1. rhombohedral AlFeO₃ (R3c): r2SCAN (remark: not the ground state) cell volume (hexagonal axes, 30 atoms) 277.9 Å³, volume per atom 9.262 Å³
2. monoclinic Ca₅Li₃Pt₃Sr (Cm): HSE06 unit cell volume 694.0 Å³, number of formula units Z 2
3. rhombohedral Al₄AuGe₂La (R3̄m): r2SCAN volume of the conventional unit cell (hexagonal axes) 499.7 Å³, number of atoms in the cell 24, volume per atom 20.82 Å³
4. Cd4ZnS4Se (R3m): r2SCAN unit cell volume (hexagonal axes) 745.2 Å³, number of atoms in the cell 30
5. Li2TaNbO6 (R3): PET-OMat-S (machine-learned potential) unit cell volume (hexagonal axes, 30 atoms) 347.3 Å³
6. tetragonal AgO₄VZn (I4̄): PBEsol volume of the unit cell (14 atoms) 208.4 Å³
7. monoclinic Ag₂BrCl₃CsRb (Cm): PET-MAD-S 1.6 (machine-learned potential) conventional cell volume 514.5 Å³, number of formula units Z 2
8. rhombohedral CdGa₅P₄ (R3m): LDA conventional cell volume (hexagonal axes) 620.9 Å³, number of formula units Z 3
9. orthorhombic AlAs₃In₃Sb (Pmm2): CHGNet 0.3.0 (machine-learned potential) unit cell volume (8 atoms) 233.2 Å³
10. K2Mn3I8 (R-3m): r2SCAN+U+rVV10 conventional cell volume (hexagonal axes, 39 atoms) 1516 Å³, volume per atom 38.87 Å³
11. Bi24RuTe23Se24 (Cm): r2SCAN+rVV10 cell volume V (Z = 2) 4566 Å³, volume per atom 31.71 Å³
12. orthorhombic AsMg₂N₃ (Cmc2₁): r2SCAN volume of the conventional unit cell (Z = 4) 287.3 Å³